First-principles data

r2SCAN+rVV10 run on C₄H₁₄ClErO₉ in C2/c finished: Er 5d electron count per atom (filled states) = 1.1, centroid of the occupied Er 5d PDOS (E_VBM = 0) = -3.45 eV, H 1s electron count per atom (filled states) = 0.5, centroid of the occupied H 1s PDOS (E_VBM = 0) = -5.45 eV, C 2p electron count per atom (filled states) = 2.5, centroid of the occupied C 2p PDOS (E_VBM = 0) = -4.52 eV
r2SCAN run on full-Heusler ScCo₂Ge finished: Sc 3d electron count per atom (filled states) = 2.2, centroid of the occupied Sc 3d PDOS (EF = 0) = -2.56 eV, Co 3d electron count per atom (filled states) = 7.9, centroid of the occupied Co 3d PDOS (EF = 0) = -2.08 eV, Ge 4s electron count per atom (filled states) = 1.4, centroid of the occupied Ge 4s PDOS (EF = 0) = -9.87 eV
r2SCAN with HSE06 band edges run on rutile SnO2 in P42/mnm, Cr on Sn's site finished: trap level Et − Ev (+2/+1) = 0.16 eV, trap depth Ec − Et (+2/+1) = 2.68 eV, trap level Et − Ev (+1/0) = 1.16 eV, trap depth Ec − Et (+1/0) = 1.68 eV, trap level Et − Ev (0/-1) = 2.21 eV, trap depth Ec − Et (0/-1) = 0.63 eV
r2SCAN run on RhSbS in P2₁3 finished: ⟨ħω_LO⟩ = 28 meV
r2SCAN run on Sc₂IrCuIn₄ in Amm2 finished: bare intraband plasma frequency ħω_p = 3.54 eV, unscreened plasma energy (minimum over polarisation directions) = 2.78 eV, energy of the lowest-lying plasmon = 12.95 eV, quasi-static Q_LSPR (−ε1/ε2) at 633 nm = 0.04, total solar absorptance of an opaque surface = 44 %, T_lum (film thickness 10 nm) = 26 %
r2SCAN run on Sc₂Ru₃Al in Cmmm finished: plasma frequency = 5.50 eV, RMS Fermi velocity = 4.76 ×10⁵ m/s, ρ0λ product = 8.76 ×10⁻¹⁶ Ω m², lowest Drude plasma frequency = 5.00 eV, largest intraband plasma frequency = 5.97 eV, ρ × λ (best axis) = 7.98 ×10⁻¹⁶ Ω m²
r2SCAN+rVV10 and PBEsol+U run on CrPSe₄ in C2/m finished: centre of the most intense infrared absorption band = 394 cm-1, IR intensity of the most intense mode = 561 km/mol, total integrated IR intensity = 1258 km/mol, highest infrared-active longitudinal optical mode frequency = 465 cm-1
r2SCAN+rVV10 run on Cd2TcI8 in C2/m finished: calculated band gap Eg = 0.8 eV
AM05 run on CsLuTe₂ in R3̄m (remark: without LO-TO splitting) finished: highest Γ-point phonon frequency = 142 cm-1
PBEsol run on CrGeF₄ in C2/c (remark: not the ground state) finished: largest atomic spin magnetic moment = 3.200 μB
PBE0+SOC run on Tl₂Ga₂Se₃Te in R3m finished: calculated band gap Eg = 1.0 eV
LDA run on HfZrPtSe₆ in P3m1, -1% isotropic strain within the (0001) plane finished: density of states within about 0.2 eV of the Fermi energy = 0.168 states/eV per atom, elastic strain energy = 2.318 meV/atom, average in-plane stress (tensile positive) = -1.618 GPa
r2SCAN run on CaHf(BO3)2 in R-3 finished: density of states effective mass for electrons = 3.5 m0, effective density of states at the conduction band edge at 300 K = 1.6e+20 cm^-3, energy distance from the lowest conduction band to the next = 0.48 eV, hole effective mass = 2.2 m0, density-of-states mass md* for holes = 4.8 m0, Nv at 300 K = 2.6e+20 cm^-3
PBEsol run on Sc3C2 in P-3m1 (remark: doubtful) finished: ρab (phonon-limited, 300 K) = 53.98 μΩ·cm, 300 K lattice-scattering resistivity along c = 564.0 μΩ·cm, e-ph coupling constant = 0.300, electron mean free path at 300 K = 4.282 nm
r2SCAN+rVV10 run on Rb₂LiAlSb₂ in Ibam finished: density of states effective mass for electrons = 1.5 m0, effective density of states at the conduction band edge at 300 K = 4.7e+19 cm^-3, energy distance from the lowest conduction band to the next = 0.05 eV, hole effective mass = 1.3 m0, density-of-states mass md* for holes = 3.4 m0, Nv at 300 K = 1.6e+20 cm^-3
r2SCAN+rVV10 run on 1T-PtSe2 in P-3m1 finished: average Bader volume of Pt = 17.9 Å^3, average Bader volume of Se = 22.8 Å^3